{"formula": "MgIn2SnAs4", "sg": "I-42m", "case": "substitutional carbon impurity at the arsenic site (C_As), in the growth that favours it most", "xc": "r2SCAN+rVV10 with HSE06 band edges", "formation energy for EF in the middle of the band gap [eV]": 2.98}
{"formula": "YPd3S4", "sg": "Pm-3n", "xc": "r2SCAN", "ħω_p [eV]": 2.5, "r.m.s. band velocity at the Fermi level [×10⁶ m/s]": 0.28, "Allen–Dynes logarithmically averaged phonon energy [meV]": 13, "Allen–Dynes root-mean-square phonon frequency ω2 [meV]": 20, "λ⟨(ħω)²⟩ [meV²]": 240, "phonon energy ħω where cumulative λ(ω) reaches λ/2 [meV]": 11}
{"formula": "HfZrTi2P2", "sg": "I4mm", "xc": "r2SCAN", "mean atoms-in-molecules (AIM) charge on Hf [e]": 1.27, "mean atoms-in-molecules (AIM) charge on Zr [e]": 1.33, "mean atoms-in-molecules (AIM) charge on Ti [e]": 0.77, "mean atoms-in-molecules (AIM) charge on P [e]": -2.07}
{"formula": "Ca2Mg2PuN4", "sg": "C2/m", "xc": "r2SCAN", "conduction-band effective mass [m_0]": 0.61}